orthorhombic Al₃KGeAs₂ (Ama2) by HSE06 -> theoretical band gap 0.59 eV
monoclinic Al₂Zn₆Ag (C2/m) by r²SCAN -> bulk modulus 69 GPa
α-zirconium nitride chloride, two-dimensional crystal, thickness of 2 layers by rVV10 -> surface ionization energy 6.62 eV
orthorhombic indium sulfide (Imm2), +2% uniaxial strain parallel to [100] by PBEsol+D3 -> theoretical smallest direct gap 0.742 eV [observed: unstrained In2S3 (β, tetragonal, spinel type, I41/amd): smallest direct gap = 2.03 eV]
ScNiRu2Ga4 (R-3m) by r²SCAN -> permittivity at 633 nm (ε1) -1.9, permittivity at 633 nm (ε2) 22
Rb4PtAs2 (R-3m), at 6 GPa by vdW-DF3-opt2 -> density of states within about 0.2 eV of the Fermi level 0.829 states/eV per atom
monoclinic NbCo₂Sr₃O₉ (C2) by r2SCAN+U -> energy above hull 36 meV/atom, density 5.65 g/cm³
La5Rh3Ga2 (I213) by r²SCAN -> electrons per atom (filled shells, Ga 4s) 1.2, band centre from the Fermi level (filled shells, Ga 4s) -6.45 eV, electrons per atom (filled shells, Ga 4p) 2.1, band centre from the Fermi level (filled shells, Ga 4p) -2.12 eV
CsAgBeCl4 (P21/m) by HSE06 -> theoretical band gap 5.05 eV
orthorhombic Zn₃Co₅ (Cmmm) by r²SCAN -> width of hyperbolic range 0.00 eV, mean interband ε2 from 800 to 2500 nm 45
Ba3CeS7 (Imm2) by r2SCAN+rVV10 -> hole mass (along a) 1.5 m_e, hole mass (along b) 1.8 m_e, hole mass (along c) 9.6 m_e
rhombohedral Mo₂Zr₂C₃ (R3̄m) by r2SCAN+rVV10 -> volume 12.9 Å³ per atom
(010)-oriented orthorhombic B₅P₂AsSb₂ surface (Imm2), film 6.8 angstroms in thickness by HSE06 -> surface electron affinity 4.49 eV
cubic Al₁₈Mo₂Mg₃ (Fd3̄m) by r²SCAN -> permittivity at 633 nm (ε1) -5.5, permittivity at 633 nm (ε2) 39
2H-molybdenum diselenide, molybdenum-site rhenium (Re_Mo) by HSE06 (remark: The perfect crystal gains by a distortion that a defect or a carrier set off in another calculation, so it is probably unstable at 0 K, and these numbers are for the undistorted form) -> transition level above valence band (+1/0) 0.93 eV, transition level below conduction band (+1/0) 0.55 eV
rhombohedral alite (tricalcium silicate), n-type carriers by HSE06 + spin-orbit coupling -> Seebeck coefficient at 900 K (doping 1e+18 per cm³) -542 μV/K, Seebeck coefficient at 900 K (doping 1e+19 per cm³) -345 μV/K, Seebeck coefficient at 900 K (doping 1e+20 per cm³) -162 μV/K
Sr2VN3 (C2/c), (021) surface, ending in Sr over N, Sr (out of SrN), N (out of SrN), V, N and SrN, from the bulk band edges by HSE06 -> surface ionization energy 2.97 eV
monoclinic KCrUO₉N (P2₁/c) by r²SCAN -> mean electron effective mass 12.00 electron masses
monoclinic MnSb₄ (C2/m) by r2SCAN+rVV10 -> mean Bader basin volume (Mn) 14.2 Å³, mean Bader basin volume (Sb) 32.1 Å³
monoclinic Sm₂NdK₃Se₆ (C2/m) by r2SCAN+rVV10 -> mean electron effective mass 0.53 electron masses
Pt2Ag3 (P2/m), neutral C interstitial, 40-atom cell, Ag-rich by PET-OMat-S (machine-learned potential) -> formation energy 1.43 eV
C2/m MnPS3(001) on P63mc AlN(10-10) by r2SCAN+rVV10 -> work of separation 0.466 J/m², shortest distance across 3.00 Å, interface dipole -0.268 eV
tetragonal Ga₃AgRh₂ (P4/mmm) by r²SCAN -> resistivity times mean free path, ρλ (along c) 13.99 10⁻¹⁶ Ω m²
tetragonal Y₄Se₇ (P4̄2m) by r²SCAN -> resistivity times mean free path along worst axis 482 ×10⁻¹⁶ Ω m²